BaMo3Se3 (space group #176)
functional: r²SCAN
total magnetic moment: 0.00 μB per formula unit

MoO10V2W (space group #81)
functional: LAK
remark: another spin order may be lower
total spin moment: 2.00 μB per formula unit

Ge2Rh2Tb (space group #139)
functional: HSE
remark: doubtful: the run may have ended in a false, metastable or unconverged electronic or spin state; other calculations of this phase find no net moment
magnetic moment: 5.97 μB per formula unit

Fe2CoSn (space group F-43m)
functional: r²SCAN
net magnetic moment: 6.4 μB per formula unit

Co9Ir2Rh (space group #189)
functional: RPBE
remark: another spin order may be lower
magnetic moment: 16.71 μB per formula unit

Li4Ti5Ni3O16 (space group Cm)
functional: r²SCAN
magnetic moment: 4.00 μB/formula unit

rhombohedral BiFeO3
functional: revPBE+D3
remark: in its own antiferromagnetic order
total magnetic moment: 0.00 μB/formula unit

AsClCuSc (space group #160)
functional: r2SCAN+D3(BJ)
remark: another spin order may be lower
net moment: 0.58 μB/formula unit

BiBrO2Pd (space group #63)
functional: r2SCAN+rVV10
total magnetic moment: 0.00 μB/formula unit

FeNi3 (space group #166)
functional: LAK
net moment: 5.01 μB per formula unit

Nb2O5 (space group #12)
functional: r2SCAN+rVV10
net magnetic moment per formula unit: 0.00 μB

HfMoNb4Ti2 (space group #166)
functional: r²SCAN
total spin moment per formula unit: 0.00 μB